In<sub>2</sub>NbZr (P4/mmm) by r2SCAN meta-GGA => real part of the dielectric function at 633 nm 1.5, dielectric loss factor ε″ at 633 nm wavelength 16
α-barium diphosphate, at a temperature of 300 K by r2SCAN meta-GGA => median heat-carrier MFP 17 nm, median group velocity of heat-carrying phonons 2.3 km s⁻¹, κ-weighted median phonon relaxation time 6.3 ps
Dy2Al3Si2 (C2/m), (11-2) surface, ending in Si over Dy2Al3 by r2SCAN meta-GGA => surface energy σ 1.1 J m-2
SrMg<sub>2</sub>S<sub>3</sub> (P-3m1) by r2SCAN meta-GGA => harmonic mean of the directional hole effective masses 0.517 m_e, G<sub>H</sub> 42.23 GPa, Hill-averaged Young's modulus 105.1 GPa, second-order elastic constant C<sub>11</sub> 118.7 GPa, second-order elastic constant C<sub>12</sub> 43.83 GPa
W2NbB2 (P4/mbm) by SevenNet-0 (machine-learned potential) => frequency of the lowest Γ-point optical mode (negative values denote imaginary frequencies) 77.79 cm^-1
glassy Si<sub>0.29</sub>As<sub>0.38</sub>Se<sub>0.33</sub> by r2SCAN+rVV10 (remark: a learned potential made the glass) => volumetric mass density 3.80 g/cm3
Fm-3m CaS(100) covered by I4/mcm Mo<sub>2</sub>B(001) by r2SCAN+rVV10 (remark: this method failed a lab check: work of separation) => ideal work of separation (W<sub>sep</sub>) 1.45 J m-2
Y<sub>2</sub>TlNa<sub>3</sub>O<sub>6</sub> (C2/m) by r2SCAN meta-GGA => V<sub>zz</sub>(Tl) 9.18 ×10²¹ V/m², asymmetry parameter η of the Tl EFG tensor 0.08, V<sub>zz</sub>(Y) 4.78 ×10²¹ V/m², asymmetry parameter η of the Y EFG tensor 0.00
Bi<sub>2</sub>SrAs<sub>2</sub> (R-3m) by r2SCAN+rVV10 => shortest Bi–As distance 2.88 Å, shortest Sr–As distance 3.23 Å
Zn<sub>4</sub>Au<sub>2</sub>Pt<sub>3</sub>Rh<sub>3</sub> (I4/mmm), uniaxial strain ε = -0.8% along [001] by r2SCAN meta-GGA => cell volume per atom 14 A^3/atom
CuC<sub>3</sub>H<sub>6</sub>S<sub>3</sub>I (P-1) by r2SCAN+rVV10 => distance to the convex hull 90 meV per atom, cohesive energy (E<sub>coh</sub>) 3.81 eV per atom, crystal density 2.67 g/cm3, formation energy with SOC -0.092 eV per atom
Ga<sub>3</sub>ZnY<sub>3</sub>Ge<sub>2</sub> (P31m) by vdW-DF3-opt2 => average DOS within approximately ±0.4 eV of the Fermi level 0.402 states/eV per atom